compound	symmetry	method	result
Ta2CSb	No. 194	SevenNet-0 (machine-learned potential)	volume of the unit cell (8 atoms) 127.9 Å³; volume per atom 15.99 Å³
Li2MgCdBi2	No. 115	PBEsol+D3(BJ)	conventional cell volume 147.5 Å³; number of formula units Z 1; volume per atom 24.58 Å³
Ca2NbN3	C2/c	DFT (r2SCAN)	conventional cell volume 370.7 Å³; number of formula units Z 4; volume per atom 15.45 Å³
BaSr2O3	No. 71	r2SCAN+D4	unit cell volume (12 atoms) 221.0 Å³
Pd2AuSn	P4/mmm	DFT-PBEsol	volume of the conventional unit cell (Z = 2) 132.2 Å³
TiMoRuCo	No. 47	PET-OMat-S (machine-learned potential)	conventional cell volume 56.09 Å³; number of atoms in the cell 4
Tl3VSe4	No. 217	DFT (r2SCAN)	cell volume 478.9 Å³; number of formula units Z 2
SrPbO3	I4/mcm	DFT-PBEsol	unit-cell volume 294.2 Å³; number of atoms in the cell 20